Computed values

LiScCl4 (P2/m); optB88-vdW; unit-cell volume (6 atoms) 136.9 Å³; volume per atom 22.81 Å³
TiZrO4 (P-4m2); PBEsol; unit-cell volume 62.15 Å³; number of formula units Z 1
Ba3SrO4 (Cmmm); r²SCAN; unit-cell volume 324.2 Å³; number of formula units Z 2
Mn2FeCl6 (Pnnm); r2SCAN+U; unit-cell volume 400.1 Å³; number of formula units Z 2; volume per atom 22.23 Å³
Ta3MoIr8Co4 (Cm); HSE06; unit-cell volume (32 atoms) 436.7 Å³; volume per atom 13.65 Å³
PbVAsO6 (P312); HSE06; unit-cell volume 114.7 Å³; number of formula units Z 1; volume per atom 12.74 Å³
MgCoMn3O8 (P63mc); r²SCAN (remark: not the ground state); unit-cell volume (Z = 2) 262.9 Å³
Mg3Ti3O8 (C2/c); r2SCAN+U; unit-cell volume 612.6 Å³; number of formula units Z 4